Rb₄NpPu₃O₁₂ [Immm, No. 71] by r²SCAN -> ΔE to next VB (same spin) 0.08 eV
CsCrSn₂Br₈ [P1̄, No. 2] by r2SCAN+U+rVV10 -> ΔE to next VB (same spin) 0.06 eV
Cs₃Gd(PO₄)₂ [P2₁, No. 4] by r²SCAN -> ΔE to next VB (same spin) 0.00 eV, absolute energy difference between the majority- and minority-spin VBMs 0.03 eV
Co₂Sc₂O₇ [I4₁/a, No. 88] by r2SCAN+U -> ΔE to next VB (same spin) 0.00 eV
Cs₄NaNp₃O₁₂ [Immm, No. 71] by r²SCAN -> ΔE to next VB (same spin) 0.66 eV, absolute energy difference between the majority- and minority-spin VBMs 0.06 eV
LiNiOF₂ [P2₁/c, No. 14] by r2SCAN+U -> ΔE to next VB (same spin) 0.00 eV
Ca₂Mn(BO₃)₂ [P1̄, No. 2] by r2SCAN+U -> ΔE to next VB (same spin) 0.32 eV
K2CuPdF6 [I4/mmm] by r²SCAN -> ΔE to next VB (same spin) 0.52 eV